| Formula | Space group | Theory | Remark | Result |
|---|---|---|---|---|
| ZnSnAsP | Cc, monoclinic | r²SCAN + SOC | The undoped crystal's own electrons and holes change the coefficient by 10 μV/K or more up to 10¹⁸ per cm³ at 900 K, and the second set's often at heavier doping and lower temperature too. Those values hang on the gap, and on giving electrons and holes the same relaxation time. r2SCAN usually makes a gap too narrow. HSE06 gives these bands a gap of 1.14 eV | undoped Seebeck coefficient at 600 K in the density-of-states scattering model -589 μV K⁻¹; undoped Seebeck coefficient at 900 K in the density-of-states scattering model -387 μV K⁻¹ |
| haydeeite (Cu3Mg(OH)6Cl2) | - | DFT (PBE) | - | spin moment at the Cu site 0.61 Bohr magnetons |
| a-Sc0.8Hf0.2O1.6/4H-SiC | - | r²SCAN with hybrid band edges | a learned potential made the glass; this method failed a lab check: barrier for electrons | CBO (insulator relative to the semiconductor) 0.547 eV |
| BaV2MoO8 | C2/m | r²SCAN+U | - | me* along b 6.0 m₀; effective electron mass at 2° to the a direction 24 m₀ |